Simulation summary

Ti5MnSn3 (space group P63/mcm) | r2SCAN | Ti–Mn nearest-neighbor distance: 2.49 Å | nearest-neighbour spacing d(Ti–Ti): 2.75 Å | Ti–Sn nearest-neighbor distance: 2.82 Å
Hg3Mo8Se16 (space group R-3m) | r²SCAN+rVV10 | mass per unit volume: 7.25 g/cc | energy above the convex hull of competing phases: 22 meV atom⁻¹ | cohesive energy: 4.11 eV atom⁻¹
Mg2V3O8 (space group C2/m) | r²SCAN+U | modulus of rigidity: 57 GPa | modulus of elasticity in tension: 151 GPa
C6H8N6O4 (space group P-1) | HSE06 | computed band gap: 4.24 eV
Sr2Ag4Sb3As (space group P-4m2) | r²SCAN+rVV10 | reflectivity (450 nm): 39 % | reflectivity (550 nm): 36 % | reflectivity (633 nm): 30 % | reflectivity (650 nm): 31 %
Gd2CCl (space group R-3m) | r2SCAN | Js: 2.10 T | spin polarization of the density of states at the Fermi level: -15 %
K2TaBr6 (space group P21/c) | HSE06 | computed band gap: 1.21 eV
CoCrN2 (space group I-42d) | r2SCAN | resistivity–mean free path product along the worst axis: 168 ×10⁻¹⁶ Ω m² | current spin polarization: 1 %
NaBaLaBr6 (space group P-31c) | r²SCAN+rVV10 shifted to the HSE06 gap | index of refraction at 589 nm for light polarized perpendicular to the c-axis: 1.77 | real part of the refractive index for E ∥ c at 589 nm: 1.76
a-Ga40O60, tungsten replacing gallium | HSE06 (remark: this method failed its lab check; a learned potential made the glass) | CTL standard deviation across sites, (+3/+2), relative to E_VBM: 0.24 eV | CTL standard deviation across sites, (+2/+1), relative to E_VBM: 0.31 eV
Cu(001) on top of CaF2(111) | r²SCAN+rVV10 with HSE06 band edges | electron Schottky barrier: 3.72 eV
Cu2TcBr6 (space group R-3) | r²SCAN+rVV10 | maximum spin moment within an atomic sphere: 2.07 μB
RuV3S6 (space group P-1) | r2SCAN | resistivity–mean free path product along the worst axis: 178 ×10⁻¹⁶ Ω m² | current spin polarization: 95 %
Ti2CrFe (space group Fm-3m) | r2SCAN (remark: doubtful) | minimum optical phonon frequency ω_min at the Γ point (imaginary modes negative): 218.1 cm-1
La8SnSb5 (space group I-4) | r²SCAN+rVV10 | magnetization M: 0.00 Bohr magnetons per atom
PdZnIn (space group I4/mmm) | r2SCAN | Pd-4d N(EF) per eV per Pd atom: 0.21 | Zn-3d N(EF) per eV per Zn atom: 0.008 | In-5s N(EF) per eV per In atom: 0.070 | In-5p N(EF) per eV per In atom: 0.40
TlY(SO4)2 (space group P-3m1) | r²SCAN shifted to the HSE06 gap + spin-orbit coupling | direct-transition absorption onset at α = 1 × 10⁴ cm⁻¹: 6.57 eV | computed onset energy in excess of the band gap Eg: 0.24 eV | direct-transition absorption onset at α = 10 × 10⁴ cm⁻¹: 6.86 eV | α_dir(589 nm): 0.00 per μm | ideal solar conversion efficiency of a 0.5 micron thick PV cell without phonon-assisted absorption: 0.0 %
Ag2Ru2O7 (space group Fd-3m) | r2SCAN | local magnetic moment on Ag: -0.17 μB
MoB on CdSe(0001) | r²SCAN with HSE06 band edges (remark: this method failed its lab check) | electron Schottky barrier: -0.44 eV | hole Schottky barrier: 1.86 eV
Ba2SrCaSb2 (space group P-4m2) | PET-MAD-S 1.6 (machine-learned potential) | mean atomic volume: 38.6 Å^3/atom
ZrIr (space group Cmcm) | r2SCAN | density of states at the Fermi level with spin-orbit coupling: 0.34 per eV per atom | binding energy per atom relative to free atoms (SOC included): 6.95 eV atom⁻¹
NaBa3NbO6 (space group R-3c) | r2SCAN | Na RMS displacement per axis at 298 K: 0.109 Å | Ba RMS displacement per axis at 298 K: 0.085 Å | Nb RMS displacement per axis at 298 K: 0.067 Å | O RMS displacement per axis at 298 K: 0.096 Å
Ca2FeNb2O8 (space group C2/c) | r²SCAN+U | Weiss temperature θW: 7.0 K
AgCoO2 (space group P63/mmc), F on O's site, site 4e at 0 0 0.09 | r²SCAN with HSE06 band edges (remark: further charges may be stable) | ZPL energy for hole capture by the 0 charge state: 2.03 eV | reorganisation energy λ for hole capture by a centre of charge 0: 0.07 eV | luminescence band maximum for radiative capture of a hole by the defect with charge 0: 1.95 eV | FWHM at room temperature of the luminescence from hole capture by a centre of charge 0: 0.15 eV